MACE-MPA-0+D3(BJ) (machine-learned potential) run on MoWSSe3 (Cm, monoclinic) finished: cell volume = 236.3 Å³, number of atoms in the cell = 12
DFT-HSE06 run on potassium tetrafluoroferrate(III) (Cmcm, orthorhombic) finished: cell volume = 374.4 Å³, number of formula units Z = 4
r2SCAN+U run on ZnMnSi2O6 (P21/c) finished: cell volume (Z = 4) = 438.4 Å³
DFT-PBEsol run on Al2Ga3InSb6 (Pmm2, orthorhombic) finished: cell volume = 356.4 Å³, number of atoms in the cell = 12
r2SCAN+rVV10 run on AlCoRbAs2 (P42/mmc, tetragonal) finished: cell volume = 230.7 Å³, number of atoms in the cell = 10
DFT-r2SCAN run on Cu2SeF (C2/m) finished: cell volume = 239.2 Å³, number of atoms in the cell = 16
DFT-PBEsol run on GeCO4 (Cc, monoclinic) finished: cell volume = 265.3 Å³, number of formula units Z = 4
RPBE run on Al4Ni2TaTi (Pmm2, orthorhombic) finished: cell volume (8 atoms) = 119.6 Å³
DFT-PBEsol run on Ag8BC3 (Pm-3m, cubic) finished: cell volume = 169.3 Å³, number of atoms in the cell = 12, volume per atom = 14.11 Å³
PET-MAD-S 1.6 (machine-learned potential) run on Hg5STe4 (R3m, rhombohedral) finished: cell volume (hexagonal axes) = 1009 Å³, number of formula units Z = 3
DFT-r2SCAN run on WVGe2Si2 (Cm) finished: cell volume (12 atoms) = 166.5 Å³, volume per atom = 13.88 Å³
DFT-HSE06 run on ordered Mg0.5Cd0.5Se (Cm, monoclinic) finished: cell volume = 884.1 Å³, number of atoms in the cell = 32